DFT (LDA) run on GeBiSbSe4 (R3m) finished: cell volume (hexagonal axes, 21 atoms) = 534.2 Å³
HSE03 run on Hf3Ti6CN2 (C2/m) finished: cell volume = 360.7 Å³, number of atoms in the cell = 24
DFT (r2SCAN) run on MgGa2GeMo2O10 (P2/c) finished: cell volume (32 atoms) = 337.0 Å³
DFT (r2SCAN) run on scandium iridium aluminum germanide (Sc3IrAl3Ge2) (P-62m) finished: cell volume (Z = 1) = 156.8 Å³
r2SCAN+rVV10 run on Sr2MgIr (R3m) finished: cell volume (hexagonal axes) = 410.4 Å³, number of formula units Z = 3
r2SCAN+D3(BJ) run on AgSb2F12 (P-1) finished: cell volume = 210.9 Å³, number of atoms in the cell = 15
PET-OMAD-S (machine-learned potential) run on Mg2NiAgSb2 (P-4m2) finished: cell volume (6 atoms) = 121.4 Å³
r2SCAN+rVV10 run on intermetallic BaCu2Al3 (Cmcm) finished: cell volume (Z = 4) = 452.6 Å³
DFT (LDA) run on intermetallic WPd3 (P63/mmc) finished: cell volume = 114.3 Å³, number of formula units Z = 2
HSEsol run on MoO3 (Pbcn) finished: cell volume = 430.4 Å³, number of atoms in the cell = 32
PBE+D3(BJ) run on InGaSSe (R3m) finished: cell volume (hexagonal axes) = 302.5 Å³, number of atoms in the cell = 12
DFT (r2SCAN) run on intermetallic PdPt2Cu (P4/mmm) finished: cell volume = 57.24 Å³, number of atoms in the cell = 4
DFT (PBEsol) run on magnesium titanium oxide (MgTiO3) (Cmcm) finished: cell volume (Z = 4) = 192.2 Å³
DFT (r2SCAN) run on Rb2KAlF6 (Fm-3m) finished: cell volume (Z = 4) = 648.4 Å³
DFT (r2SCAN) run on TlI (Cmcm) finished: cell volume = 321.9 Å³, number of atoms in the cell = 8, volume per atom = 40.24 Å³
SCAN run on Y5Si3 (P63/mcm) finished: cell volume = 394.6 Å³, number of atoms in the cell = 16, volume per atom = 24.66 Å³
rev-vdW-DF2 run on SnS2O6 (P-3m1) finished: cell volume = 133.9 Å³, number of formula units Z = 1, volume per atom = 14.88 Å³
r2SCAN+rVV10 run on InAl4Sb5 (Imm2) finished: cell volume = 603.8 Å³, number of formula units Z = 2
DFT (PBEsol) run on vanadium nickel germanide (VNiGe) (Pnma) finished: cell volume = 151.5 Å³, number of atoms in the cell = 12
SevenNet-l3i5 (machine-learned potential) run on RbCd4As3 (R-3m) finished: cell volume (hexagonal axes) = 682.2 Å³, number of formula units Z = 3, volume per atom = 28.42 Å³
DFT (PBEsol) run on gallium cadmium indium oxide (GaCdInO4) (R3m) finished: cell volume (hexagonal axes, 21 atoms) = 268.7 Å³
DFT (r2SCAN) run on Li3YCo2Zr2N6 (Cm) finished: cell volume = 311.4 Å³, number of atoms in the cell = 28
DFT (r2SCAN) run on scandium oxide (Sc4O3) (Pm-3m) finished: cell volume (Z = 1) = 88.97 Å³
DFT (PBE) run on protoenstatite (MgSiO3) finished: cell volume = 445.1 Å³, number of formula units Z = 8